Task: estimate the r²SCAN result for AgCuTi2 [P3m1].
Answer: ρ_0λ within the basal plane 24.85 10⁻¹⁶ Ω m² and ρλ product along [001] 28.91 10⁻¹⁶ Ω m²

Task: estimate the PBEsol result for Cu3Au-type PtCu3 (-0.75% biaxial strain parallel to (111)).
Answer: ρ_0λ within the basal plane 8.329 10⁻¹⁶ Ω m², ρλ product along [001] 9.492 10⁻¹⁶ Ω m², E(ε) − E(0) 1.453 meV per atom and ⟨σ_∥⟩ (tension positive) -2.618 GPa